First-principles data

[DFT-r2SCAN] Pt3CoSr2Si4 (P-4m2, no. 115): volume = 18 Å³/atom
[DFT-r2SCAN] ZrTaNb2 (Fm-3m): volume = 19 Å³/atom